DFT results

C2H6BaN8O4 (space group C2/c, monoclinic); r2SCAN+rVV10; Bader volume averaged over Ba sites: 25.0 Å3; Bader volume averaged over C sites: 4.1 Å3; Bader volume averaged over O sites: 16.7 Å3; Bader volume averaged over N sites: 12.0 Å3; Bader volume averaged over H sites: 1.9 Å3
Hf2VC3 (space group I4/mmm, tetragonal), (001) surface, film thickness 13.3 Å; PBEsol+DMFT; largest persistent d-electron local moment in the paramagnet: 0.164 μB; maximum short-time (τ = 0) d-shell moment: 1.735 μB; quasiparticle mass enhancement factor m*/mb: 1.145
Cu2AgAu6 (space group C2/m, monoclinic); DFT (r2SCAN); ΔHf: -0.02 eV/atom
Sc4SiSe3 (space group I4/mmm); DFT (r2SCAN); average self-force constant of Sc: 99 N/m; average self-force constant of Si: 157 N/m; average self-force constant of Se: 124 N/m
La2ZnIn (space group P4/mmm, tetragonal); DFT (r2SCAN); N(EF): 0.82 per eV per atom
ordered CaSi1.5Ge0.5O5 (space group P-1, triclinic); PBEsol+D3 (remark: doubtful: it includes the strain energy of another functional's geometry); ΔHf: -2.86 eV/atom
Cu2CdSnTeSe3 (space group Cm), F on Te's site, in the growth that favours it most; r2SCAN+rVV10 with HSE06 band edges (remark: further charges may be stable); energy of defect formation with the Fermi level at the gap centre: 1.31 eV
C10H14O4Pd (space group P2_1/c, monoclinic); r2SCAN+rVV10; average Bader charge of Pd: 0.97 e; average Bader charge of H: 0.05 e; average Bader charge of C: 0.28 e; average Bader charge of O: -1.14 e
AuGeP (space group C2, monoclinic), conduction electrons; HSE06 with spin–orbit coupling; thermopower at 600 K for a doping level of 1e+18 cm⁻³: -477 uV/K; thermopower at 600 K for a doping level of 1e+19 cm⁻³: -305 uV/K; thermopower at 600 K for a doping level of 1e+20 cm⁻³: -161 uV/K; thermopower at 600 K for a doping level of 1e+21 cm⁻³: -88 uV/K
KCaAsI6 (space group P312, trigonal); r2SCAN+rVV10; n-type DOS effective mass: 3.7 m_e; effective DOS Nc (T = 300 K): 1.8e+20 per cm³; spacing of the two lowest CBs: 0.03 eV; hole mass: 4.5 m_e; m*_DOS,h: 10 m_e; Nv at 300 K: 8.4e+20 per cm³
Rh2PtIn (space group P4/mmm); hybrid DFT (HSE06); DOS near EF (about ±0.4 eV): 0.541 states/eV per atom
HfV5Ga6 (space group Cmmm, orthorhombic); DFT (r2SCAN); Hf 5d PDOS per atom integrated over occupied states: 3.3; centre of gravity of the occupied Hf 5d states with respect to the Fermi energy: -2.63 eV; V 3d PDOS per atom integrated over occupied states: 3.9; centre of gravity of the occupied V 3d states with respect to the Fermi energy: -1.92 eV; Ga 4s PDOS per atom integrated over occupied states: 1.1; centre of gravity of the occupied Ga 4s states with respect to the Fermi energy: -7.45 eV
YIr2 (100) [Fd-3m] on an Y3TaO7 (010) [C222_1] substrate; r2SCAN+rVV10 (remark: this method failed a lab check: work of separation); W_sep: 2.19 J/m2
SrGa2O4 (space group P2_1/c, monoclinic), N_O, crystallographic site 4e at (0.15, 0.24, 0.08), synthesis conditions most favoring the defect; r2SCAN with HSE06 band edges; defect formation energy at the valence band maximum (q = +3): -0.76 eV; defect formation energy at the valence band maximum (q = 0): 2.29 eV; defect formation energy at the valence band maximum (q = -1): 5.28 eV
Ni2In3/N-terminated diamond (110) interface; r2SCAN with HSE06 band edges (remark: this method failed its lab check); n-type Schottky barrier: 2.25 eV; p-type Schottky barrier: 3.05 eV
TaNbWMn (space group P4mm, tetragonal); DFT (r2SCAN); imaginary part of the interband dielectric function at 0.5 eV: 26; imaginary part of the interband dielectric function at 0.75 eV: 29; imaginary part of the interband dielectric function at 1 eV: 41; imaginary part of the interband dielectric function at 1.25 eV: 34; imaginary part of the interband dielectric function at 1.5 eV: 29; imaginary part of the interband dielectric function at 2 eV: 26
TiV4Ag (space group P4/nmm, tetragonal); DFT (r2SCAN); atomic volume: 14.7 A^3/atom
HgP2 (space group Pna2_1, orthorhombic); hybrid DFT (HSE06); theoretical minimum vertical gap between the valence and conduction bands: 2.04 eV; theoretical Eg (with SOC): 1.93 eV; theoretical direct band gap with SOC: 2.05 eV
Rb2PbHgI6 (space group P1); r2SCAN+rVV10; energy above the hull (EAH): 54 meV atom⁻¹; cohesive energy per atom: 2.40 eV/atom; mass density: 4.88 g/cm³; formation energy E_f calculated with spin–orbit coupling (SOC): -0.946 eV/atom
ordered Sn0.5Ge0.5P0.5As0.5 (space group R3m, rhombohedral); N12; theoretical electronic band gap: 0.00 eV
Hf3Mn2Pd (space group P4/mmm), +2% biaxial strain in the (110) plane; SCAN+rVV10; DOS near EF (about ±0.2 eV): 0.292 states/eV per atom
K3Rh2IrSe6 (space group C2/m); r2SCAN shifted to the HSE06 gap; n∞: 3.02; optical dielectric constant: 9.10; RI at 589 nm: 3.91; static electronic birefringence: 0.632; Δn(589 nm): 1.127; optical absorption edge at 1 μm⁻¹ (direct transitions only): 1.98 eV
Ca3(BO3)2 (space group R-3c, rhombohedral), F_O; r2SCAN with HSE06 band edges (remark: further charges may be stable); emission FWHM at 300 K for hole capture in charge state -1: 1.01 eV
Y3GaO6 (space group Cmc21); r2SCAN+rVV10; mass density: 5.45 g/cm³; formation energy ΔEcp relative to the most competing phases: 0 meV atom⁻¹; cohesive energy per atom: 6.80 eV/atom
MgCd3S4 (space group P-43m), Cd vacancy; r2SCAN+rVV10 with HSE06 band edges (remark: further charges may be stable); ZPL energy for electron capture by the -1 charge state: 1.16 eV; dFC (electron capture, initial charge state -1): 0.57 eV; average phonon energy ⟨ħω⟩ for electron trapping at a defect of charge -1: 23 meV; lower-bound estimate of the Huang–Rhys parameter S for electron trapping in charge state -1: 24.3; configuration-coordinate crossing-point barrier for electron capture by the -1 charge state: 0.16 eV; emission maximum assuming radiative electron capture by a center of charge -1: 0.60 eV
SrCuTeO5 (space group C2/c, monoclinic); r2SCAN+U; energy above the hull (EAH): 44 meV atom⁻¹; mass density: 5.69 g/cm³; formation energy E_f calculated with spin–orbit coupling (SOC): -1.697 eV/atom
ordered Na0.5Li0.5BiSe2 (space group R3m, rhombohedral); hybrid DFT (HSE06); theoretical minimum vertical gap between the valence and conduction bands: 1.54 eV
Ca4Si2O7F2 (space group P2_1/c, monoclinic); DFT (r2SCAN); αe: 2.94; electron polaron binding energy Ep: 184 meV; polaron mass for electrons: 0.99 m_e; mean polar LO phonon energy: 60 meV
MoSe2 (0001) [P6_3/mmc] on an YBO3 (100) [Cmcm] substrate; r2SCAN+rVV10; W_sep: 0.446 J/m2; shortest distance across the interface: 2.92 Å; interface dipole potential step ΔV: 0.0529 eV
ordered K2.5Na0.5OCl (space group Amm2, orthorhombic); r2SCAN+rVV10; energy above the hull (EAH): 36 meV atom⁻¹; cohesive energy per atom: 3.04 eV/atom; mass density: 2.18 g/cm³
ThCl2 (space group P6_3/mmc, hexagonal); HSE06+D3; ΔHf: -1.99 eV/atom
CaTe (100) [Fm-3m] on a GeTe (100) [Fm-3m] substrate; r2SCAN+rVV10; W_sep: 0.414 J/m2; shortest distance across the interface: 2.91 Å; interface dipole potential step ΔV: -0.404 eV